ZrZn2 (polycrystal, annealed sputtered material, possible ZrZn3 second phase) | experimental | Sommerfeld coefficient 39.9 mJ/(mol K²)
Al | experimental | Sommerfeld coefficient 1.42 mJ/(mol K²)
CeB6 (cubic) | experimental | Sommerfeld coefficient 219.8 mJ/(mol K²)
CePd2Si2 | experimental | Sommerfeld coefficient 65 mJ/(mol K²)
UAl2 (zero field, at 0 K) | experimental | Sommerfeld coefficient 141.9 mJ/(mol K²)
CeCu2Si2 (I4/mmm, ThCr2Si2 type, approximate, heavy-fermion low-temperature value) | experimental | Sommerfeld coefficient 1000 mJ/(mol K²)
Pd | experimental | Sommerfeld coefficient 9.4 mJ/(mol K²)
URu2Si2 (extrapolated C/T from below the 17.5 K ordering transition) | experimental | Sommerfeld coefficient 65.5 mJ/(mol K²)
Ce0.217Y0.783Pd3 (polycrystal) | experimental | Sommerfeld coefficient 4.2 mJ/(mol K²)
CeBe13 (Fm-3c, NaZn13 type, high-temperature linear term) | experimental | Sommerfeld coefficient 58.9 mJ/(mol K²)
CeB6 | experimental | Sommerfeld coefficient 259.7 mJ/(mol K²)
ZrZn2 (amorphous, as-sputtered, pressed pellet, non-magnetic) | experimental | Sommerfeld coefficient 6 mJ/(mol K²)
Ti | experimental | Sommerfeld coefficient 3.44 mJ/(mol K²)
V3Rh | experimental | Sommerfeld coefficient 10.04 mJ/(mol K²)
Hg (solid) | experimental | Sommerfeld coefficient 1.81 mJ/(mol K²)
Pr (P63/mmc, dhcp, apparent low-temperature linear term, magnetically ordered state) | experimental | Sommerfeld coefficient 26.2 mJ/(mol K²)